| Crystal | Symmetry | System | experimental value | Functional | Remark | Formation energy [eV] |
|---|---|---|---|---|---|---|
| Gd6WO12 | R-3 | neutral Gd vacancy, Gd-rich | - | r²SCAN | - | 12.88 |
| ordered Ge₀.₂₅Si₀.₇₅ | P3m1 | neutral vacant silicon site (site 4 of 6), 32-atom supercell, Ge-rich conditions | - | PBEsol | - | 3.15 |
| W₃MoS₆Te₂ | P3m1 | neutral vacant sulfur site (site 2 of 6), 36-atom simulation cell, with respect to the elemental phases | - | r²SCAN+rVV10 | - | 3.87 |
| Cs₂NbClI₅ | I4mm | neutral vacant iodine site (site 2 of 2), 36-atom simulation cell, with respect to the elemental phases | - | r²SCAN | - | 1.86 |
| open-framework silicon (Si24) | - | neutral vacancy, at (0, 0.03, 0.09), Wyckoff 8f, μ_Si at the Si-rich limit | Si (Fd-3m): vacancy formation energy 3.6 eV (error 0.2 eV) | r²SCAN | - | 3.56 |
| MnGaGe | P4/nmm | neutral vacant manganese site, manganese chemical potential at its upper limit | - | r²SCAN | - | 0.81 |
| Pt₆AuGa | P4/mmm | neutral vacant platinum site (next to 4 Au and 8 Pt), 32-atom simulation cell, with respect to the elemental phases | - | PET-OMAD-S (machine-learned potential) | - | 1.18 |
| Bi₁₄CrO₂₄ | P1 | neutral vacant oxygen site, oxygen chemical potential at its upper limit | - | r²SCAN | - | 3.04 |
| tetragonal YOF | P4/nmm | neutral O vacancy, O-rich | - | r²SCAN | - | 7.06 |
| C₂₂H₂₄N₄NiO₈ | P1̄ | neutral vacant carbon site, C-rich chemical potentials, position 2i, (x, y, z) = (0.24, 0.18, 0.36) | - | r²SCAN+rVV10 | - | 0.86 |
| MgScPd₆ | P4/mmm | neutral vacant magnesium site, 32-atom simulation cell, with respect to the elemental phases | - | PBEsol | - | 3.42 |
| ordered PbS₀.₁₂₅Te₀.₈₇₅ | P1̄ | neutral antisite tellurium on the lead sublattice (site 4 of 4), 32-atom simulation cell, with respect to the elemental phases | - | HSE06 | - | 1.85 |
| B₇P₄AsSb₂ | Cm | neutral vacant boron site (site 3 of 7), 42-atom simulation cell, with respect to the elemental phases | - | BLYP | doubtful: it includes the strain energy of another functional's geometry | 1.83 |
| Y3RuAl3Sn2 | P-62m | neutral Ru vacancy, Ru-rich | - | r²SCAN | - | 2.94 |
| PtAu₄Ag | Cmc2₁ | neutral antisite silver on the platinum sublattice, 36-atom simulation cell, with respect to the elemental phases | - | r²SCAN+SOC | doubtful: it includes the strain energy of another functional's geometry | -0.25 |
| Fe5Al2 | R-3m | neutral Fe vacancy (site 2 of 3), 28-atom cell, Fe-rich | - | r²SCAN | - | 1.68 |
| WPdNi₂Ge₂ | P4mm | neutral antisite germanium on the palladium sublattice, 24-atom simulation cell, with respect to the elemental phases | - | PET-OMat-S (machine-learned potential) | - | 1.43 |
| ZrRh₂Cu | P4/mmm | neutral carbon in an interstitial position, 32-atom simulation cell, with respect to the elemental phases | - | r²SCAN+SOC | doubtful: it includes the strain energy of another functional's geometry | -0.62 |
| Sr₂Pt₃AuAs₄ | P4̄m2 | neutral antisite strontium on the platinum sublattice (4-fold site), 40-atom simulation cell, with respect to the elemental phases | - | OFR2 | doubtful: it includes the strain energy of another functional's geometry | -0.61 |
| HfSn₃O₈ | Immm | neutral hydrogen in an interstitial position, 24-atom simulation cell, with respect to the elemental phases | - | HSE06 | doubtful: it includes the strain energy of another functional's geometry | 1.69 |
| Fe₃PtNi₈ | P2/m | neutral antisite iron on the nickel sublattice (site 4 of 5), 24-atom simulation cell, with respect to the elemental phases | - | MACE-MPA-0 (machine-learned potential) | - | 0.21 |
| La₂O | P4/mmm | neutral hydrogen in an interstitial position, 24-atom supercell, La-rich conditions | - | r²SCAN | - | -0.75 |
| TiFeCoGa | F-43m | neutral Fe-on-Co antisite, 32-atom cell, from the pure elements | - | MS-PBEl | doubtful: it includes the strain energy of another functional's geometry | 0.54 |
| Ta₂PdSe₆ | C2/m | neutral antisite palladium on the selenium sublattice (site 3 of 3), 27-atom simulation cell, with respect to the elemental phases | - | rVV10 | - | 1.38 |
| TiSnO₄ | Cm | neutral vacant titanium site, 2a site (0.34, 0, 0.82), Ti-rich conditions | - | r²SCAN | - | 14.73 |
| TiSn2PtSe8 | P3m1 | neutral Sn vacancy (site 2 of 2), 36-atom cell, from the pure elements | - | r²SCAN+rVV10 | - | 4.55 |
| Cs₂SnBr₄I₂ | I4/mmm | neutral vacant tin site, 36-atom simulation cell, with respect to the elemental phases | - | HSE06 | doubtful: it includes the strain energy of another functional's geometry | 3.93 |
| (VO)₂(SeO₃)₃ | P2₁/c | neutral vacant vanadium site, 4e site (0.34, 0.55, 0.65), under V-rich conditions | - | r²SCAN | - | 11.42 |
| Ti₃Ni₄As₄ | I4̄2m | neutral antisite nickel on the titanium sublattice (site 2 of 2), 33-atom simulation cell, with respect to the elemental phases | - | r²SCAN+rVV10 | doubtful: it includes the strain energy of another functional's geometry | 3.49 |
| Sc₄Rh₃Cu | P4/mmm | neutral vacant copper site, 32-atom simulation cell, with respect to the elemental phases | - | HSE06 | doubtful: it includes the strain energy of another functional's geometry | 1.26 |
| HfTi3C2Si2 | Pm | neutral Ti vacancy (site 3 of 3), 32-atom cell, from the pure elements | - | r²SCAN | - | 4.29 |
| Zn₃Se₂Te | P3m1 | neutral interstitial tellurium, 48-atom simulation cell, with respect to the elemental phases | - | r²SCAN | - | 3.44 |